crystal, space group, theory, remark, result
cubic LiIn₂GaF₆, Fm-3m, r2SCAN shifted to the HSE06 gap, -, "E_onset (direct absorption, α = 10/μm) 4.13 eV; α_dir(589 nm) 0.00 per μm; ideal solar cell efficiency η (thickness L = 0.5 μm, direct absorption) 0.0 %"
cubic Sc₂Ir₆B, Fm-3m, PBEsol, -, D_calc 16.44 g/cc; formation energy with respect to competing phases -103 meV per atom; DOS at EF 0.41 per eV per atom
orthorhombic NbPdS₃, Pmc2₁, r2SCAN+rVV10, -, enthalpy of formation -0.9 eV per atom
Ag3InF8, P1, PBEsol+U, signs depend on the cell's orientation, piezoelectric stress coefficient e31 0.03 C/m²; piezoelectric stress coefficient e32 0.02 C/m²; piezoelectric stress coefficient e33 0.11 C/m²; piezoelectric stress coefficient e34 0.01 C/m²; piezoelectric stress coefficient e35 0.01 C/m²; piezoelectric stress coefficient e36 -0.02 C/m²